First-principles data

[DFT (r2SCAN)] LaPtZn (space group P-62m, no. 189): ΔE_hull = 9 meV/atom, E_coh per atom = 4.66 eV atom⁻¹, density of states at the Fermi level = 0.71 per eV per atom, bare electronic specific heat coefficient γ = 5.01 mJ/(mol K²), ρ = 10.16 g/cm3, SOC-corrected formation energy = -0.942 eV atom⁻¹
[DFT (r2SCAN)] La2HfPt4Ge3 (space group P-4m2, no. 115): ΔE_hull = 99 meV/atom, E_coh per atom = 5.90 eV atom⁻¹, density of states at the Fermi level = 0.65 per eV per atom, bare electronic specific heat coefficient γ = 15.2 mJ/(mol K²), ρ = 11.97 g/cm3, SOC-corrected formation energy = -1.034 eV atom⁻¹
[r2SCAN+rVV10, harmonic] K2ZnTe2 (space group Ibam): r²SCAN maximum phonon frequency ω_max = 195 1/cm, DFT (r2SCAN) vibrational entropy at T = 298 K = 226.0 J/(mol K), r2SCAN imaginary soft-mode frequency (most negative value, 0 if none) = 0 1/cm, single-axis r.m.s. atomic displacement √⟨u²⟩ of Te at T = 0 K (r2SCAN meta-GGA) = 0.0451 angstrom, mean vibration frequency of tellurium atoms with the r²SCAN meta-GGA = 87 1/cm, tellurium mean force constant ⟨F⟩ calculated with r2SCAN = 70 N/m
[DFT (r2SCAN)] Sc6Cu2Ag (space group Immm): ΔE_hull = 42 meV/atom, E_coh per atom = 4.03 eV atom⁻¹, density of states at the Fermi level = 1.00 per eV per atom, bare electronic specific heat coefficient γ = 21.33 mJ/(mol K²), ρ = 4.55 g/cm3